Simulation summary

| Compound | Symmetry | System | Functional | Remark | Result | expt. |
|---|---|---|---|---|---|---|
| Yb2CN2Cl2 | C2/m | - | optB86b-vdW+U+SOC | 4f levels left out | hole conductivity effective mass (directional harmonic mean) 1.422 m_0 | - |
| β-BeO | - | +2% biaxial strain parallel to (100) | SCAN | - | hole conductivity effective mass (directional harmonic mean) 2.546 m_0; median optical transition energy 14.95 eV; strain energy Es 7.253 meV per atom; average in-plane stress (σxx + σyy)/2 (tensile > 0) 8.709 GPa | - |
| ZrPt2S2Se4 | Cm | - | rev-vdW-DF2 | doubtful | hole conductivity effective mass (directional harmonic mean) 0.626 m_0 | - |
| scandium magnesium aluminum oxide (ScMg3AlO6) | R3m | - | PBEsol | - | hole conductivity effective mass (directional harmonic mean) 1.244 m_0; shear modulus (VRH average) 61.73 GPa; Hill-averaged Young's modulus 162.9 GPa; c11 241.4 GPa; c12 119.1 GPa | - |
| calcium lead molybdenum oxide (CaPbMo2O8) | I-4 | - | r2SCAN | - | hole conductivity effective mass (directional harmonic mean) 1.865 m_0 | - |
| Al6P2As3Sb | Pmm2 | - | LDA | - | hole conductivity effective mass (directional harmonic mean) 0.293 m_0 | - |
| wurtzite CdTe | P63mc | +2.4% shear strain between [11-20] and [1-100] | r2SCAN | - | hole conductivity effective mass (directional harmonic mean) 0.252 m_0; strain energy Es 0.822 meV per atom; shear stress 0.315 GPa | unstrained CdTe (zincblende, F-43m): hole mass = 0.66 m_e (77 K) |
| Li2MgGeTe4 | I-4 | - | r2SCAN | - | hole conductivity effective mass (directional harmonic mean) 0.435 m_0 | - |
| SrBeSbH | P3m1 | - | LAK | - | hole conductivity effective mass (directional harmonic mean) 0.329 m_0 | - |
| TiSiC2 | P63mc | +1.5% axial strain in the [11-20] direction | mBJ | doubtful | hole conductivity effective mass (directional harmonic mean) 1.817 m_0 | - |
| yttrium bromide (YBr3) | P63/m | same cell size and shape as CeBr3 | MS0 | - | hole conductivity effective mass (directional harmonic mean) 1.893 m_0 | - |
| AsSI | P21/m | - | vdW-DF3-opt1 | - | hole conductivity effective mass (directional harmonic mean) 0.655 m_0 | - |
| sodium cadmium iodide (NaCdI3) | R-3 | -1% biaxial strain parallel to (0001) | vdW-DF2 | doubtful | hole conductivity effective mass (directional harmonic mean) 1.136 m_0 | - |
| BaCu2GeS3Se | P1 | - | r2SCAN | - | hole conductivity effective mass (directional harmonic mean) 0.859 m_0 | - |
| potassium thallium indium fluoride (KTl2InF4) | Pm | - | r2SCAN | - | hole conductivity effective mass (directional harmonic mean) 1.989 m_0; highest Γ-point phonon frequency of the simulation cell 306.4 cm-1 | - |
| Ti3Si5C8 | P3m1 | - | PBEsol | doubtful | hole conductivity effective mass (directional harmonic mean) 0.880 m_0 | - |
| silver aluminum gallium selenide (Ag4AlGa3Se8) | C2 | same cell size and shape as Ag4AlGa3S8 | PBEsol | doubtful: the cells may differ in a second way, such as a distortion that only some of them made, so their differences needn't come from the stated change | hole conductivity effective mass (directional harmonic mean) 0.437 m_0 | - |
| barium aluminum silver oxide (Ba2AlAgO4) | P4/mmm | - | mBJ | doubtful | hole conductivity effective mass (directional harmonic mean) 1.216 m_0 | - |
| HgGaAlSeTe3 | P1 | - | r2SCAN | - | hole conductivity effective mass (directional harmonic mean) 0.306 m_0 | - |
| calcium magnesium molybdenum nitride (CaMgMo2N6) | P1 | - | vdW-DF | - | hole conductivity effective mass (directional harmonic mean) 1.028 m_0 | - |
| CsGeSb | P63mc | - | r2SCAN | - | hole conductivity effective mass (directional harmonic mean) 0.228 m_0; shear modulus (VRH average) 17.03 GPa; Hill-averaged Young's modulus 42.21 GPa; c11 50.07 GPa; c12 17.09 GPa | - |
| cesium bromide (CsBr3) | R-3m | - | HLE17 | doubtful | hole conductivity effective mass (directional harmonic mean) 2.774 m_0 | - |
| BaOsGeO6 | P-31c | - | r2SCAN | doubtful: the gap is so narrow that the bands may be inverted | hole conductivity effective mass (directional harmonic mean) 1.966 m_0 | - |
| Xe | Im-3m | - | rVV10 | doubtful | hole conductivity effective mass (directional harmonic mean) 1.182 m_0 | - |